Calculations on B1 InN with PET-MAD-S 1.6 (machine-learned potential) yield a unit cell volume of 100.7 Å³ and a number of atoms in the cell of 8.
With r2SCAN meta-GGA, we obtain for LiRh6SiP3 (P-6m2) a unit cell volume (Z = 1) of 149.9 Å³ and a volume per atom of 13.63 Å³.
With r2SCAN meta-GGA, we obtain for SrNiSn (P2₁/c, monoclinic) a unit cell volume (Z = 4) of 298.8 Å³.
With HSE06+D3, we obtain for LiH3NCl (P21) a unit cell volume of 139.0 Å³ and a number of formula units Z of 2.
With r2SCAN+U, we obtain for K₂MnV₄O₁₂ (P2₁/c, monoclinic) a unit cell volume (Z = 2) of 612.6 Å³ and a volume per atom of 16.12 Å³.
With r2SCAN+D3(BJ), we obtain for InAl₂B₂As₅ (R3m, rhombohedral) a unit cell volume (hexagonal axes, 30 atoms) of 599.0 Å³.
Calculations on Pd2AgSn2 (P-3m1) with r2SCAN+D3(BJ) yield a unit cell volume of 96.46 Å³ and a number of formula units Z of 1.
Calculations on AgScS₂ (I-42d, tetragonal) with DFT (PBEsol) yield a unit cell volume of 371.6 Å³, a number of atoms in the cell of 16 and a volume per atom of 23.23 Å³.
With MACE-MPA-0 (machine-learned potential), we obtain for YPtNi (Imma, orthorhombic) a unit cell volume of 207.0 Å³, a number of atoms in the cell of 12 and a volume per atom of 17.25 Å³.
Calculations on NbRhAs₂ (Pnma, orthorhombic) with r2SCAN meta-GGA yield a unit cell volume of 261.0 Å³ and a number of formula units Z of 4.
Calculations on NaNbO3 (Pm-3m) with PET-OMat-S (machine-learned potential) yield a unit cell volume (5 atoms) of 64.37 Å³ and a volume per atom of 12.87 Å³.
With DFT (PBEsol), we obtain for SiH₄ (Cmcm, orthorhombic) a unit cell volume (Z = 4) of 136.2 Å³.
Calculations on ScMgSn₂ (P4/mmm, tetragonal) with r2SCAN meta-GGA yield a unit cell volume (4 atoms) of 90.68 Å³.
With AM05, we obtain for Ti₂ZnSi (Pmmm, orthorhombic) a unit cell volume (4 atoms) of 57.34 Å³.
Calculations on Ga2Al3Sb2As3 (Cm) with BLYP yield a unit cell volume of 554.0 Å³ and a number of atoms in the cell of 20.
Calculations on LuMoO4(IO3) (P-1) with r2SCAN+D4 yield a unit cell volume (20 atoms) of 305.2 Å³.
With DFT (PBE), we obtain for Na₂SO (P31m, trigonal) a unit cell volume of 215.9 Å³, a number of atoms in the cell of 12 and a volume per atom of 17.99 Å³.
With DFT (PBEsol), we obtain for LiAgP₂ (Cc, monoclinic) a unit cell volume (Z = 4) of 272.3 Å³ and a volume per atom of 17.02 Å³.
With r2SCAN meta-GGA, we obtain for BiRuF₆ (R-3, rhombohedral) a unit cell volume (hexagonal axes) of 362.4 Å³ and a number of atoms in the cell of 24.
Calculations on Sc₂Pd₃Al₃ (P-4m2, tetragonal) with r2SCAN meta-GGA yield a unit cell volume (8 atoms) of 131.5 Å³.
With DFT (PBEsol), we obtain for Ni₄AgAl₅ (P4/mmm, tetragonal) a unit cell volume (10 atoms) of 125.5 Å³.
With r2SCAN+SOC, we obtain for Ta₄Ge₃Sn (R3m, rhombohedral) a unit cell volume (hexagonal axes) of 466.8 Å³ and a number of formula units Z of 3.
With RPBE, we obtain for YF₃ (R-3c, rhombohedral) (remark: doubtful) a unit cell volume (hexagonal axes, 24 atoms) of 512.8 Å³.
With HSE06 hybrid DFT, we obtain for PbSiO₄ (P222₁, orthorhombic) a unit cell volume (12 atoms) of 221.9 Å³.